DFT results

CuAu-ordered GaAlN2 (P-4m2), N on Al's site / r2SCAN with HSE06 band edges / 0–0 transition energy for hole capture starting from charge state 0: 2.30 eV / relaxation energy E_rel (hole capture, initial charge 0): 1.30 eV / mean phonon energy E_ph for capture of a hole by the 0 charge state: 35 meV / Huang–Rhys factor (lower bound) for hole capture in the 0 charge state: 37.5 / classical barrier height E_b for nonradiative h⁺ capture at q = 0: 0.19 eV / emission maximum assuming radiative hole capture by a center of charge 0: 1.00 eV
CsSm(CO3)2 (C2/c), zirconium substitutional on samarium (Zr_Sm) / r2SCAN with HSE06 band edges / 0–0 transition energy for hole capture starting from charge state 0: 4.30 eV / relaxation energy E_rel (hole capture, initial charge 0): 0.99 eV / mean phonon energy E_ph for capture of a hole by the 0 charge state: 92 meV / classical barrier height E_b for nonradiative h⁺ capture at q = 0: 2.76 eV / emission maximum assuming radiative hole capture by a center of charge 0: 3.31 eV / emission bandwidth at 300 K for hole capture by a center of charge 0: 0.73 eV
Li2W2O7 (P-1), interstitial lithium (Li_i) / r2SCAN with HSE06 band edges / 0–0 transition energy for hole capture starting from charge state 0: 4.10 eV / mean phonon energy E_ph for capture of a hole by the 0 charge state: 81 meV / emission maximum assuming radiative hole capture by a center of charge 0: 3.22 eV / emission bandwidth at 300 K for hole capture by a center of charge 0: 0.65 eV
Rb2Pt3S4 (Fmmm), interstitial Pt / r2SCAN+rVV10 with HSE06 band edges / E_ZPL (electron capture, initial charge +1): 1.76 eV / E_rel (e⁻ capture at q = +1): 0.24 eV / mean phonon energy ħω for electron capture at q = +1: 20 meV / lower bound on the HR factor for electron capture at charge +1: 12.0 / classical energy barrier to non-radiative electron capture by the defect in charge state +1: 2.39 eV / free-to-bound emission peak (radiative electron capture, initial q = +1): 1.52 eV
MgGeN2 (I-42d), magnesium on the germanium site (Mg_Ge) / r2SCAN with HSE06 band edges (remark: further charges may be stable) / E_ZPL (electron capture, initial charge -1): 2.13 eV / E_rel (e⁻ capture at q = -1): 0.58 eV / mean phonon energy ħω for electron capture at q = -1: 67 meV / lower bound on the HR factor for electron capture at charge -1: 8.7 / classical energy barrier to non-radiative electron capture by the defect in charge state -1: 1.03 eV / free-to-bound emission peak (radiative electron capture, initial q = -1): 1.55 eV
Cu2MgO4 (I41/a), interstitial oxygen (O_i) / r2SCAN with HSE06 band edges / E_ZPL (electron capture, initial charge +1): 1.11 eV / E_rel (e⁻ capture at q = +1): 0.63 eV / mean phonon energy ħω for electron capture at q = +1: 34 meV / lower bound on the HR factor for electron capture at charge +1: 18.9 / classical energy barrier to non-radiative electron capture by the defect in charge state +1: 0.09 eV / free-to-bound emission peak (radiative electron capture, initial q = +1): 0.48 eV
BaCu2O2 (I41/amd), Fe on Cu's site / r2SCAN with HSE06 band edges / 0–0 transition energy for hole capture starting from charge state 0: 1.50 eV / relaxation energy E_rel (hole capture, initial charge 0): 0.30 eV / mean phonon energy E_ph for capture of a hole by the 0 charge state: 41 meV / Huang–Rhys factor (lower bound) for hole capture in the 0 charge state: 7.2 / classical barrier height E_b for nonradiative h⁺ capture at q = 0: 1.22 eV / emission maximum assuming radiative hole capture by a center of charge 0: 1.20 eV
luzonite-type Ga3AlAs4, gallium vacancy (V_Ga) / HSE06 hybrid DFT / E_ZPL (electron capture, initial charge -1): 0.90 eV / E_rel (e⁻ capture at q = -1): 0.24 eV / mean phonon energy ħω for electron capture at q = -1: 23 meV / free-to-bound emission peak (radiative electron capture, initial q = -1): 0.66 eV